First-principles data

Within HSE06+D3(BJ), SeTe2 (R3m) (-1% biaxial strain in the (0001) plane) is found to have a calculated band gap of 0.82 eV. AsHf6Sb2 (P-62m) was studied in MS-B86bl, where its calculated band gap equals 0.00 eV. Within r²SCAN, kyanite-type Al2GeO5 is found to have a calculated band gap of 4.86 eV. Ag4Cl7Mn (P1) was studied in HSE06, where its calculated band gap equals 0.00 eV. Within r²SCAN, sodium beryllium phosphate (I-4) is found to have a calculated band gap of 6.62 eV. gallium (R-3m) (-1.5% biaxial strain in the (0001) plane) was studied in HSE06, where its calculated band gap equals 0.00 eV. Experiment gives unstrained Ga (Cmce) a band gap of 0 eV (a metal, no gap). Within HSE06, CrMn2Se6 (C2/m) is found to have a calculated band gap of 0.00 eV. Ge2KN3 (Cmc2_1) was studied in HSE06, where its calculated band gap equals 3.25 eV. CrMn5O12 (C2/m) was studied in HSE06, where its calculated band gap equals 2.12 eV. calcium sulfate (R3m) was studied in DD-r²SCANH, where its calculated band gap equals 9.54 eV. Fe7O8 (P-1) was studied in HSE06, where its calculated band gap equals 1.38 eV. F6MgSb (R-3) was studied in HSE06, where its calculated band gap equals 1.29 eV.